Computed values

compound, space group, case, functional, adsorption energy of H₂O at a cation site [eV], adsorption energy of NH₃ at a cation site [eV], relative energy of adsorption ΔEad(H₂O) − ΔEad(NH₃) at a surface metal or metalloid ion [eV]
Rb₂CaWO₁₀P₂(1 1 0) surface, C2, on: cation, r2SCAN, -1.49, -1.12, -0.36